Simulation summary

r²SCAN gives CrO₁₂Sc₆ (R3̄) a unit cell volume (hexagonal axes) of 623.6 Å³ and a number of atoms in the cell of 57.

HSE06 gives BBi₃O₉Te (P6₃) a conventional cell volume (28 atoms) of 398.2 Å³.

TPSS gives CaYCdAg (F-43m) a volume of the unit cell of 405.1 Å³, a number of atoms in the cell of 16 and a volume per atom of 25.32 Å³.

r²SCAN predicts that magnesium indium selenide (MgIn₂Se₄) (P4̄2m) has a volume of the conventional unit cell (7 atoms) of 200.7 Å³.

r2SCAN+U predicts that AlMoO₈Sr₄ (Cmmm) has a unit cell volume of 373.8 Å³, a number of formula units Z of 2 and a volume per atom of 13.35 Å³.

r2SCAN+D4 predicts that AlAsS₄ (I4̄) has a volume of the conventional unit cell of 281.8 Å³, a number of atoms in the cell of 12 and a volume per atom of 23.48 Å³.

r2SCAN+rVV10 predicts that K₂H₂C(CO₃) (Cmcm) has a unit cell volume of 1501 Å³ and a number of formula units Z of 12.

PBEsol gives GeI₆SbTl (P312) a cell volume V (Z = 1) of 372.0 Å³.